PBEsol run on Mg4HgZnTe6 in P3m1, #156 (remark: doubtful: two programs disagree under PBEsol) finished: unit cell volume = 391.8 Å³, number of atoms in the cell = 12
r2SCANh run on Na3PbSe in R-3m, #166 finished: unit cell volume (hexagonal axes, 30 atoms) = 848.7 Å³
r2SCAN run on Pd6Cu7 in P63/mmc finished: unit cell volume = 340.6 Å³, number of formula units Z = 2, volume per atom = 13.10 Å³
r2SCAN+rVV10 run on Rb2HgZn2Cl6 in P-1, #2 finished: unit cell volume = 329.0 Å³, number of atoms in the cell = 11
LDA run on YPtSb in F-43m finished: unit cell volume (12 atoms) = 271.6 Å³
PBE run on Y3Sc2GaN6 in P3m1, #156 finished: unit cell volume = 153.6 Å³, number of formula units Z = 1
HSE06 run on GeO2 in C2/m, #12 finished: unit cell volume (Z = 10) = 286.2 Å³
r2SCAN run on Rb2Sc2Bi2S in I4/mmm, #139 finished: unit cell volume = 467.6 Å³, number of atoms in the cell = 14
PBE run on Nb4C5 in I4/m, #87 finished: unit cell volume (Z = 2) = 220.8 Å³, volume per atom = 12.26 Å³
r2SCAN run on SrNi2Si2 in Fddd, #70 finished: unit cell volume (40 atoms) = 692.0 Å³
r2SCAN run on Ba2PbF6 in Immm finished: unit cell volume = 339.8 Å³, number of atoms in the cell = 18
PBEsol run on Ti2NH in P21/m finished: unit cell volume (Z = 2) = 75.52 Å³, volume per atom = 9.440 Å³
r2SCAN+rVV10 run on KAlP2O7 in P2_1/c, #14 finished: unit cell volume = 538.6 Å³, number of atoms in the cell = 44
r2SCAN run on KMo3S3 in P63/m finished: unit cell volume = 300.3 Å³, number of formula units Z = 2, volume per atom = 21.45 Å³
PET-OMAD-S (machine-learned potential) run on ZrTaCN in R3m finished: unit cell volume (hexagonal axes) = 137.0 Å³, number of formula units Z = 3, volume per atom = 11.42 Å³
r2SCAN run on Ti3MoCo2Si3 in Amm2, #38 finished: unit cell volume (Z = 2) = 242.6 Å³, volume per atom = 13.48 Å³
PET-OMat-S (machine-learned potential) run on Sc2Hf2Pd9Pt3 in Cm, #8 finished: unit cell volume (Z = 2) = 515.4 Å³
r2SCAN run on BaMg3Pt2 in C2/m, #12 finished: unit cell volume = 558.5 Å³, number of formula units Z = 4, volume per atom = 23.27 Å³
LDA run on AlB4Sb5 in R3m, #160 finished: unit cell volume (hexagonal axes) = 590.1 Å³, number of formula units Z = 3, volume per atom = 19.67 Å³
r2SCAN run on Ba2ScOsO6 in R-3m, #166 finished: unit cell volume (hexagonal axes) = 819.0 Å³, number of atoms in the cell = 60, volume per atom = 13.65 Å³
r2SCAN run on Ca3Ru in Pnma, #62 finished: unit cell volume (Z = 4) = 458.9 Å³
optB88-vdW run on AuCu in Pm-3m finished: unit cell volume (Z = 1) = 30.24 Å³, volume per atom = 15.12 Å³
LDA run on ZrTiZn in I4mm finished: unit cell volume (6 atoms) = 102.3 Å³
r2SCAN run on CuAuS4 in P2/c, #13 finished: unit cell volume = 228.6 Å³, number of atoms in the cell = 12